DFT results

| Compound | Symmetry | Theory | Result |
|---|---|---|---|
| LuOI | P4/nmm, No. 129 | r2SCAN+rVV10 | single-layer electron affinity 2.72 eV; vertical distance between the top and bottom atoms of a layer 5.90 Å; layer strain upon isolation from the bulk 0.0 %; bulk interlayer spacing 9.16 Å; shortest interlayer contact 4.26 Å |
| Mn2SnS6 | C2/m | r2SCAN+rVV10 | single-layer electron affinity 5.39 eV; vertical distance between the top and bottom atoms of a layer 2.86 Å; bulk interlayer spacing 5.73 Å; shortest interlayer contact 3.58 Å |